| Formula | Space group | Case | Method | Remark | Result |
|---|---|---|---|---|---|
| LaCu7O12 | Im-3 | - | r2SCAN+DMFT at 600 K | - | smaller of the magnetic-ion shares of the valence and conduction band edge states in DMFT, taken as 0 when no gap exists or a wide band sets it 0.00 % |
| La2Cu3Zn2 | Cmcm | - | r2SCAN | - | reflectance at a wavelength of 450 nm 54 %; reflectance at a wavelength of 550 nm 60 %; reflectance at a wavelength of 633 nm 63 %; reflectance at a wavelength of 650 nm 64 % |
| AuCu3 on diamond(001) | - | - | r2SCAN | - | interface energy 3.76 J/m2 |
| Ag9Au2Sn | P4/mmm | Mössbauer hyperfine parameters of 119Sn | r2SCAN | - | Sn isomer shift relative to CaSnO3 or SnO2 2.14 mm/s |
| K3Au3Sb2 | R-3m | v_Sb defect, in the growth limit that most favours this defect | r2SCAN+rVV10 with HSE06 band edges | - | energy of formation for net charge +2 with the electron chemical potential at the VBM 0.50 eV; energy of formation for net charge +1 with the electron chemical potential at the VBM 0.18 eV; energy of formation for net charge 0 with the electron chemical potential at the VBM 1.57 eV; energy of formation for net charge -1 with the electron chemical potential at the VBM 3.09 eV |
| Tl2U2S5 | Cmce | - | r2SCAN+rVV10 | - | size of the spin moment per uranium atom with spin-orbit interaction included 1.71 μ_B |
| Rb2NiPt2O6 | C2/m | - | r2SCAN+U | - | Weiss constant θ -1.5 K |
| Ti6CTe | R-3m | - | r2SCAN | - | imaginary part of the dielectric constant due to interband transitions at 0.5 eV 46; imaginary part of the dielectric constant due to interband transitions at 0.75 eV 34; imaginary part of the dielectric constant due to interband transitions at 1 eV 30; imaginary part of the dielectric constant due to interband transitions at 1.25 eV 31; imaginary part of the dielectric constant due to interband transitions at 1.5 eV 27; imaginary part of the dielectric constant due to interband transitions at 2 eV 27 |
| Zn4V2O9 | P2_1 | Va_Zn defect, site at 0.26 0.38 0.74, multiplicity 2, Wyckoff letter a | r2SCAN with HSE06 band edges | further charges may be stable | E(+2/0) - E_VBM 0.73 eV; E_CBM - E(+2/0) 3.26 eV; E(0/-2) - E_VBM 1.07 eV; E_CBM - E(0/-2) 2.92 eV |
| BaPdSn2 | C2/c | - | AM05 | doubtful: it includes the strain energy of another functional's geometry | heat of formation -0.66 eV/atom |
| Sc2ZrO | P6_3/mmc | - | r2SCAN | - | compression modulus 106 GPa |
| BaAl4 | I4/mmm | - | r2SCAN | - | superconducting Tc (mu* = 0.10) 0.12 K; superconducting Tc (mu* = 0.16) 0.00 K |
| C2H6N6 | P2_1/c | - | r2SCAN+rVV10 | - | me* 18.00 m₀ |
| RbK(O2)3 | C2/m | - | r2SCAN | - | theoretical band-gap energy 0.26 eV |
| InAl2As3 | Cc | As_In defect, in the growth limit that most favours this defect | r2SCAN+rVV10 with HSE06 band edges | - | defect formation enthalpy with the Fermi energy at midgap 1.57 eV |
| TiVP | Pnma | (001)-oriented surface, terminated by Ti over P | r2SCAN | - | surface formation energy 2.54 J/m2 |